Calculated properties

SCAN predicts that tetragonal BaSrTe$_2$ in P4/mmm has a conventional cell volume (4 atoms) of 163.8 Å³ and a volume per atom of 40.95 Å³. DFT-HSE06 gives Pt4NiCuGa2 in P4/mmm a volume of the conventional unit cell of 110.7 Å³ and a number of formula units Z of 1. DFT-HSE06 gives tetragonal BaLaSb in I4/mmm a volume of the conventional unit cell of 463.1 Å³, a number of formula units Z of 4 and a volume per atom of 38.59 Å³. OFR2 predicts that hexagonal RhAl$_3$ in P6$_3$/mmc has a unit-cell volume of 120.6 Å³ and a number of atoms in the cell of 8. DFT-r2SCAN gives RuIr2 in I4/mmm a unit cell volume (Z = 2) of 83.76 Å³. MEAM (force field) gives orthorhombic MnFe$_2$ in Fmmm a unit cell volume of 142.7 Å³ and a number of formula units Z of 4. DFT-PBEsol predicts that orthorhombic CoSbS in Pbca has a volume of the conventional unit cell (24 atoms) of 389.8 Å³ and a volume per atom of 16.24 Å³. r²SCAN+U gives V(BF4)2 in C2/c a volume of the unit cell (44 atoms) of 616.0 Å³. DFT-HSE06 predicts that rhombohedral Pb$_5$S$_4$Te in R-3m has a conventional cell volume (hexagonal axes) of 841.0 Å³ and a number of formula units Z of 3. DFT-r2SCAN predicts that monoclinic Hf$_3$ZrC$_2$ in C2/m has a unit cell volume of 396.5 Å³, a number of atoms in the cell of 24 and a volume per atom of 16.52 Å³. DFT-PBEsol predicts that rhombohedral AlGaNAs in R3m has a unit cell volume (hexagonal axes) of 214.7 Å³, a number of formula units Z of 3 and a volume per atom of 17.89 Å³. r²SCAN+rVV10 gives monoclinic Cu$_4$Zn$_2$SiGeS$_8$ in Pm a conventional cell volume (16 atoms) of 288.1 Å³. DFT-r2SCAN predicts that orthorhombic NiPt$_2$Ag$_5$ in Cmmm has a unit-cell volume of 254.8 Å³, a number of formula units Z of 2 and a volume per atom of 15.93 Å³. DFT-HSE06 gives Pb8Ti7WO24 in Pm-3m a volume of the unit cell of 487.2 Å³, a number of atoms in the cell of 40 and a volume per atom of 12.18 Å³. DFT-PBE gives TiVCu2 in Pmm2 a conventional cell volume of 54.47 Å³ and a number of formula units Z of 1. optB88-vdW predicts that VMoN in I41md has a cell volume V (Z = 4) of 135.2 Å³ and a volume per atom of 11.27 Å³. DFT-r2SCAN predicts that cubic CaLa$_2$O$_4$ in Fd-3m has a conventional cell volume of 1043 Å³ and a number of formula units Z of 8. DFT (LDA) predicts that V2O in P-3m1 has a conventional cell volume of 29.78 Å³ and a number of atoms in the cell of 3. HSE06+D3 predicts that orthorhombic CuAlSiSe$_4$ in I222 has a unit cell volume of 300.2 Å³ and a number of formula units Z of 2. revPBE+D3 predicts that monoclinic Tl$_2$Hg$_3$Se$_4$ in C2/c has a volume of the conventional unit cell of 976.7 Å³ and a number of atoms in the cell of 36. DFT-PBE gives BaLi2S2 in P-3m1 a cell volume V of 115.3 Å³, a number of atoms in the cell of 5 and a volume per atom of 23.05 Å³. HSE06+D3(BJ) gives triclinic CF$_5$NS$_2$ in P-1 a unit-cell volume (18 atoms) of 281.5 Å³ and a volume per atom of 15.64 Å³. AM05 predicts that cubic TiNbMoPt in F-43m has a unit cell volume of 251.5 Å³ and a number of formula units Z of 4. PBEsol+D3 gives trigonal KGaO$_2$ in P-3m1 a volume of the unit cell of 47.80 Å³, a number of formula units Z of 1 and a volume per atom of 11.95 Å³.